Within r2SCAN+U, double perovskite La2FeCrO6 (space group P21/c) (absolute temperature 600 K) is found to have a median free path (heat carriers) of 28 nm, a median speed (heat carriers) of 3.2 km/s and a median lifetime (heat carriers) of 6.5 ps.